C15H15BrN2O3 [P-1] | r²SCAN+rVV10 | ΔE_hull: 231 meV per atom | cohesive energy: 4.93 eV atom⁻¹ | ρ: 1.72 g/cm³